Computed values

| Compound | Space group | Case | Method | Reticle-induced offset in best focus between two pitches [nm] | Photomask dense-line image contrast [%] |
|---|---|---|---|---|---|
| Co₂Fe₈Ge | C2/m | gap: HSE06 | Meep, on r2SCAN | 8.1 | 95.4 |